Within r2SCAN, Sc2GaTe [P63/mmc] is found to have a cell volume V of 185.8 Å³ and a number of formula units Z of 2.
Mg3B2N4 [I213] was studied in r2SCAN, where its unit cell volume equals 454.7 Å³ and its number of formula units Z equals 4.
Within MACE-MPA-0 (machine-learned potential), SrHg [R-3m] is found to have a cell volume V (hexagonal axes, Z = 3) of 196.7 Å³ and a volume per atom of 32.79 Å³.
Within SevenNet-l3i5 (machine-learned potential), K2H6GeO6 [R-3] is found to have a volume of the conventional unit cell (hexagonal axes) of 458.7 Å³ and a number of formula units Z of 3.
HfTaAlC [P-6m2] was studied in r2SCAN, where its cell volume V equals 121.9 Å³ and its number of atoms in the cell equals 8.
VCrPt2 [P4/mmm] was studied in PBEsol (remark: doubtful), where its volume of the conventional unit cell equals 54.46 Å³ and its number of formula units Z equals 1.
Within r2SCAN, inverse perovskite lithium barium fluoride is found to have a unit cell volume (5 atoms) of 63.13 Å³.
GaAl2C [R-3m] was studied in PBEsol, where its cell volume V (hexagonal axes) equals 174.6 Å³ and its number of atoms in the cell equals 12.
Within r2SCAN+D3(BJ), C5H5N3Te [P-1] is found to have a volume of the conventional unit cell (28 atoms) of 339.3 Å³.
Within r2SCAN, Fe2Ni2PdPt2 [C2/m] is found to have a unit cell volume of 184.1 Å³, a number of formula units Z of 2 and a volume per atom of 13.15 Å³.
Sc2AgGa2 [P4/mbm] was studied in r2SCAN, where its unit cell volume (Z = 2) equals 188.5 Å³ and its volume per atom equals 18.85 Å³.
Within HSE06, Cu2BeSiS4 [I-42m] is found to have a unit cell volume of 269.0 Å³ and a number of atoms in the cell of 16.
Within r2SCAN+D4, Li3Cu(C5H4O3N2)(C6H4O3N)2(C7H4O3)·4H2O [P1] is found to have a unit cell volume (Z = 1) of 671.8 Å³ and a volume per atom of 9.330 Å³.
LaMnAsTe [Pmmn] was studied in r2SCAN+rVV10, where its cell volume V (8 atoms) equals 219.8 Å³ and its volume per atom equals 27.48 Å³.
Within r2SCAN, ScBe2 [P6/mmm] is found to have a volume of the unit cell (3 atoms) of 41.40 Å³.
La2NiRh [Amm2] was studied in r2SCAN, where its volume of the unit cell (8 atoms) equals 186.3 Å³.
HP3-silicon disulfide was studied in PET-OMAD-S+D3(BJ) (machine-learned potential), where its unit cell volume (12 atoms) equals 242.6 Å³.
FeH(OH)F2·H2O [C2/m] was studied in r2SCAN+rVV10, where its unit cell volume (Z = 4) equals 294.1 Å³.
Within PBE+D3(BJ), VSn4S9Se [P3m1] is found to have a cell volume V of 325.2 Å³, a number of atoms in the cell of 15 and a volume per atom of 21.68 Å³.
CuCdHgAlSe4 [I-4] was studied in HSE06, where its unit cell volume equals 403.9 Å³ and its number of formula units Z equals 2.
YTi3O6 [P-1] was studied in r2SCAN, where its unit-cell volume (Z = 1) equals 122.1 Å³.
CuAlSn2 [Cmmm] was studied in r2SCAN, where its volume of the conventional unit cell equals 3813 Å³ and its number of atoms in the cell equals 160.
fcc palladium was studied in PBE, where its conventional cell volume (4 atoms) equals 61.57 Å³.
Within PET-OMat-S (machine-learned potential), Ca2OTe [P4/nmm] is found to have a cell volume V (8 atoms) of 187.2 Å³ and a volume per atom of 23.40 Å³.